Ca3Ti2O7 (I4/mmm) / DFT (r2SCAN) / volume of the unit cell: 289.2 Å³ / number of atoms in the cell: 24
LuRhH6 (No. 166) / PET-OMat-S (machine-learned potential) / volume of the unit cell (hexagonal axes): 189.3 Å³ / number of formula units Z: 3 / volume per atom: 7.887 Å³
TiSiC2 (P3m1) / MACE-MPA-0 (machine-learned potential) / volume of the unit cell (12 atoms): 142.8 Å³ / volume per atom: 11.90 Å³
Pb4SnSe5 (No. 12) / DFT (r2SCAN) / volume of the unit cell (20 atoms): 580.9 Å³
Pb2SnS3 (No. 59) / DFT-PBEsol / volume of the unit cell (12 atoms): 300.7 Å³
Ba2Ag5Zn5 (Amm2) / DFT (r2SCAN) / volume of the unit cell (Z = 2): 515.8 Å³ / volume per atom: 21.49 Å³
Sr2AgCuS2F2 (No. 115) / optB88-vdW / volume of the unit cell: 143.9 Å³ / number of atoms in the cell: 8
YZn (Cmcm) / DFT-PBEsol / volume of the unit cell (8 atoms): 179.2 Å³